DFT results

Task: estimate the BEEF-vdW result for Ge3W5 (space group I4/mcm).
Answer: density of states within about 0.4 eV of the Fermi level 0.627 states/eV per atom

Q: What does r²SCAN+rVV10 give for the α-Ti3AlC2(0001)/tetragonal Sr2TiO4(001) interface?
A: The shortest distance across is 2.04 Å and the interface dipole is 3.79 eV.